At the r2SCAN level, C15 Mn₂U shows a bulk elastic modulus of 68 GPa.
According to HSE06, Tl₂GaZr [#139] has a wavenumber of the lowest-lying optical phonon at the Brillouin zone centre (negative if imaginary) of 48.53 1/cm.
At the r2SCAN level, Sc4RhGa12 [Im-3m] shows an electronic density of states at the Fermi level N(EF) of 0.27 per eV per atom.
According to r2SCAN+U+rVV10 shifted to the HSE06 gap, Mn₃GeBr₈ [#166] has a long-wavelength refractive index of 2.08, an ε_inf of 4.32, a refractive index at 589 nm of 2.15, a zero-frequency electronic birefringence Δn(0) of 0.072, a Δn(589 nm) of 0.086 and an Abbe number (νd) of 19.
At the r2SCAN level, Al₄Au₃CuCa₂ [#115] shows an intensity reflection coefficient at 450 nm of 64 %, an intensity reflection coefficient at 550 nm of 63 %, an intensity reflection coefficient at 633 nm of 70 % and an intensity reflection coefficient at 650 nm of 70 %.
According to r2SCAN, ordered ZnSe₀.₈₇₅S₀.₁₂₅ [#216] (remark: signs depend on the cell's orientation) has an electronic part of the linear electro-optic coefficient r41 of 2.12 pm/V.
At the r2SCAN+rVV10 level, RhBi4 [P4/nbm] (remark: metallic, and in good metals electrons carry most of the heat) shows a bulk-to-shear modulus ratio of 4.09, a P-wave velocity VP of 2.80 km/s, a shear-wave speed cs of 1.20 km/s, a Debye velocity of 1.36 km/s, a T_Debye of 135 K and a theoretical minimum κL of 0.32 W m⁻¹ K⁻¹.
According to r2SCAN, Rh₃GeBi₂ [#36] has a volume of 19.0 Å³/atom.
According to r2SCAN+U+rVV10, CsGeVI₆ [#5] has an abs(m_spin) on V (SOC) of 2.08 Bohr magnetons and a spin contribution to the total magnetic moment with SOC of 2.02 μB per formula unit.
According to r2SCAN+rVV10, Pt₂Rb₄AsP [#38] has a Pt–P nearest-neighbor distance of 2.29 Å, a Pt–As nearest-neighbor distance of 2.46 Å, a Rb–P nearest-neighbor distance of 3.40 Å and a Rb–As nearest-neighbor distance of 3.45 Å.
According to HSE06+D3, COS [R3m] has a calculated energy gap of 6.19 eV.
According to r2SCAN, HgAgAsO₄ [#43] has a net magnetic moment μ of 0.00 Bohr magnetons per atom.
According to r2SCAN, AlCu₆ [#148] has a 11 component of the elastic stiffness tensor in Voigt notation of 261 GPa, a 12 component of the elastic stiffness tensor in Voigt notation of 117 GPa, a 13 component of the elastic stiffness tensor in Voigt notation of 80.9 GPa, a 33 component of the elastic stiffness tensor in Voigt notation of 284 GPa, a 44 component of the elastic stiffness tensor in Voigt notation of 38.5 GPa and a 14 component of the elastic stiffness tensor in Voigt notation of 29.2 GPa.
According to r2SCAN+rVV10, Am₂FrCl₈ [#12] (remark: One compound that might be among its lowest competing phases, Fr3Am5Cl18 (structure by analogy, space group P-6, with 26 atoms in its primitive cell), went uncalculated, so the energy above the hull may be too low) has a distance to the convex hull of 20 meV per atom.
According to r2SCAN+rVV10, iron diindium tetrasulfide (FeIn₂S₄) [#121] has a distance to the convex hull of 36 meV per atom, a cohesive energy Ec of 3.89 eV per atom and a crystal density of 4.08 g/cm³. In experiments on FeIn2S4 (indite, Fd-3m), the density is 4.59 g/cm³ (given as specific gravity).
At the PBEsol level, L12 Pt₃Fe (remark: not the ground state) shows an average DOS within approximately ±0.4 eV of the Fermi level of 1.115 states/eV per atom, a near-EF spin polarization of -39.78 %, a maximum local spin moment of 3.197 Bohr magnetons, an E_MCA (positive: easy axis, negative: easy plane) of 0.000 meV per atom and a uniaxial magnetocrystalline anisotropy constant Ku (positive for easy axis) of 0.000 MJ/m³. Experiment gives Pt3Fe (Pm-3m) an ordered moment of 3.3 μB (Cu3Au type, for Fe, 0 K, saturation moment). Experiment gives Pt3Fe (chemically disordered, Fm-3m) a magnetic anisotropy constant of 0.006 MJ/m³ (film, uniaxial Ku, disordered by ion irradiation).
At the the RPA on the bulk modulus (on r2SCAN's orbitals) level, Zn₂CdBAs₄ [#121] shows a bulk modulus in the random-phase approximation of 69 GPa.
At the r2SCAN+rVV10 and r2SCAN level, Al₂Te₅ [#12] shows an αe of 0.978, an electron polaron binding energy of 17 meV, a conduction-band polaron mass of 0.54 m₀ and an effective LO phonon energy ħω_LO of 17 meV.
At the r2SCAN level, Fe₂MgCu₃O₈ [#166] shows a T_Curie of 746 K, a mean-field ordering temperature of 873 K, a Weiss temperature of 873 K and a bandwidth of the spin-wave dispersion of 223 meV.
According to r2SCAN, AuCu₃La₄ [#25] has a μ_0M_s of 0.012 T and a spin polarization of the density of states at the Fermi level of 9 %.
At the r2SCAN level, Cr₃N₄ [#164] shows a volume of 8.6 Å³/atom.
According to r2SCAN, the (10-10) surface of HoCd2 [P6/mmm] (ending in Cd over Ho) has a directionally averaged tensile surface stress of 1.9 N/m.
At the r2SCAN+rVV10 level, Cs3Fe2S4 [Pnma] shows an electron effective mass for density of states calculations of 17 m₀, a 300 K effective density of conduction-band states NC of 1.8e+21 per cm³, an energy of the next same-spin conduction band above the lowest conduction band of 0.00 eV, a hole mass of 21 m₀, a DOS effective mass m*_DOS (holes) of 13 m₀ and an effective density of states in the valence band at 300 K of 1.2e+21 per cm³.
At the r2SCAN level, GaCo₅Sc₂Si₂ [#127] shows an E_form of -0.43 eV per atom.
According to r2SCAN, In₂PdLa [#63] has a plasma frequency ωp of 3.3 eV, a Fermi velocity vF (rms) of 0.34 ×10⁶ m/s, a DOS at EF summed over both spin channels of 0.85 per eV per atom, a λep of 0.74, an electron-phonon coupling parameter for transport of 0.75 and a phonon energy at 50% of the integrated transport EPC strength λtr of 9.0 meV.
According to r2SCAN, Ag₂CaGeS₄ [#121] has an E_form of -0.81 eV per atom.
At the r2SCAN level, Fe₂TmGe₂ [#139] shows a bulk elastic modulus of 117 GPa.
At the r2SCAN level, AgSnO₅As [#15] shows an Ag-projected mean phonon frequency of 88 1/cm, a Sn-projected mean phonon frequency of 203 1/cm, an As-projected mean phonon frequency of 328 1/cm and an O-projected mean phonon frequency of 448 1/cm.
According to r2SCAN, Ag₃Pd₂Mg₄ [#164] (remark: metallic, and in good metals electrons carry most of the heat) has a bulk-to-shear modulus ratio of 3.98, a P-wave velocity VP of 4.07 km/s, a shear-wave speed cs of 1.77 km/s, a Debye velocity of 1.99 km/s, a T_Debye of 231 K and a theoretical minimum κL of 0.64 W m⁻¹ K⁻¹.
According to r2SCAN, PtCoLa₃ [#14] has a La–Co nearest-neighbor distance of 2.40 Å, a Co–Pt nearest-neighbor distance of 2.86 Å and a La–Pt nearest-neighbor distance of 2.92 Å.
At the HSEsol level, chalcopyrite GaAlAs2 [I-42d] shows a calculated energy gap of 1.97 eV.
According to r2SCAN, chalcopyrite copper indium ditelluride has an electronic part of the relative permittivity at the r²SCAN level of 11.79. In the lab, it shows an electronic permittivity of 9.3.